First-principles data

| Formula | Symmetry | Case | Method | Heat of solution of Cu [eV] | Heat of solution of Cu at saturation [eV] | Change of volume by one atom of Cu [Å³] | Excess of the heat at saturation over that from the element [eV] |
|---|---|---|---|---|---|---|---|
| Zr2Mo3C5 | P63/mmc | dilute Cu solute | r²SCAN | 1.56 | 1.56 | 8.9 | 0.00 |